Calculated properties

DFT-PBE predicts that NiRhCo2 [R-3m] (remark: another spin order may be lower) has a net moment of 4.84 μB/formula unit.